Calculations on hafnium nickel boride (HfNi2B2) (space group C2/c) (double counting: fixed, bands: pbesol, kelvin: 600) with PBEsol+DMFT at 600 K with a fixed double counting yield a magnetic-ion share of the DMFT DOS at the gap edge where that share is smaller (0 if gapless or if a wide band sets the gap) of 0.00 % and an electronic heat capacity coefficient by DMFT of 7.55 mJ/(mol K²). Calculations on chalcopyrite MgSiAs2 (space group I-42d) with r2SCAN yield a directionally averaged linear coefficient of thermal expansion (CTE) at 300 K of 4.407 ppm/°C, a Grüneisen coefficient at a temperature of 300 K of 0.553, a heat capacity at constant pressure (300 K) of 88.72 J/(mol K) and a standard entropy at 298.15 K of 113.12 J/(mol K). Calculations on TaCo2Al (space group Fm-3m) with PBEsol+DMFT yield an electronic specific heat coefficient of 20.160 mJ/(mol K²). Calculations on ruthenium zirconium tungsten nitride (RuZrWN2) (space group R3m) with PBEsol+DMFT yield an electronic specific heat coefficient of 7.085 mJ/(mol K²). Calculations on NiCu8Zn3 intermetallic (space group Pm) with r2SCAN yield an energy above the ground-state hull of 33 meV/atom, an atomisation energy per atom of 3.41 eV atom⁻¹, an electronic density of states at the Fermi level N(E_F) of 0.31 per eV per atom, an unenhanced Sommerfeld coefficient γ of 8.6 mJ/(mol K²) and a density of 8.93 g cm⁻³. With r2SCAN+rVV10, we obtain for a-TiO2–Ta2O5–Nb2O5 (75 mol% TiO2, 13.1 mol% Ta2O5, 11.9 mol% Nb2O5) (remark: a learned potential made the glass) a S_vib(300 K) of 2.21 k_B per atom and a zero-point vibrational energy (ZPVE) of 73.2 meV/atom. With r2SCAN+rVV10, we obtain for CdZn4Te4S (space group Imm2) a Cv (T = 50 K) of 100 J/(mol K), a Cv (T = 100 K) of 178 J/(mol K), a Cv (T = 200 K) of 226 J/(mol K), a Cv (T = 298 K) of 238 J/(mol K), a Cv (T = 600 K) of 247 J/(mol K) and a Cv (T = 1000 K) of 248 J/(mol K). With r2SCAN, we obtain for ScZr2Ni intermetallic (space group P4mm) an energy above the ground-state hull of 93 meV/atom, an atomisation energy per atom of 5.19 eV atom⁻¹, an electronic density of states at the Fermi level N(E_F) of 1.07 per eV per atom, an unenhanced Sommerfeld coefficient γ of 10.12 mJ/(mol K²) and a density of 6.00 g cm⁻³. Calculations on HfIrCoAl (space group F-43m) with PBEsol+DMFT yield an electronic specific heat coefficient of 20.096 mJ/(mol K²). With r2SCAN, we obtain for Mg8RhZn2 (space group C2/m) an energy above the ground-state hull of 50 meV/atom, an atomisation energy per atom of 2.15 eV atom⁻¹, an electronic density of states at the Fermi level N(E_F) of 0.36 per eV per atom, an unenhanced Sommerfeld coefficient γ of 9.2 mJ/(mol K²) and a density of 3.38 g cm⁻³. Calculations on Cu3In intermetallic (space group Pmmn) with r2SCAN yield an energy above the ground-state hull of 24 meV/atom, an atomisation energy per atom of 3.53 eV atom⁻¹, an electronic density of states at the Fermi level N(E_F) of 0.30 per eV per atom, an unenhanced Sommerfeld coefficient γ of 2.84 mJ/(mol K²) and a density of 9.16 g cm⁻³. Calculations on Y2Cu2Ga intermetallic (space group Cmmm) with r2SCAN yield an energy above the ground-state hull of 34 meV/atom, an atomisation energy per atom of 4.19 eV atom⁻¹, an electronic density of states at the Fermi level N(E_F) of 0.56 per eV per atom, an unenhanced Sommerfeld coefficient γ of 6.60 mJ/(mol K²) and a density of 6.27 g cm⁻³. Calculations on a (0001) slab of Ta5Mo2 intermetallic (space group R-3m) (6.5 Å thin film) with PBEsol+DMFT yield an electronic specific heat coefficient of 30.926 mJ/(mol K²). Calculations on La2TiNbGe2 (space group P-4m2) (+2% biaxial strain in the (001) plane) with PBEsol+DMFT yield an electronic specific heat coefficient of 21.312 mJ/(mol K²). Calculations on MnRuRhSn intermetallic (space group F-43m) with r2SCAN yield an energy above the ground-state hull of 11 meV/atom, an atomisation energy per atom of 4.95 eV atom⁻¹, an electronic density of states at the Fermi level N(E_F) of 0.52 per eV per atom, an unenhanced Sommerfeld coefficient γ of 4.88 mJ/(mol K²), a density of 10.35 g cm⁻³ and a formation energy E_f calculated with spin–orbit coupling (SOC) of -0.394 eV atom⁻¹. Calculations on Co4Al3Ga5 intermetallic (space group P-43m) with PBEsol+DMFT yield an electronic specific heat coefficient of 26.47 mJ/(mol K²).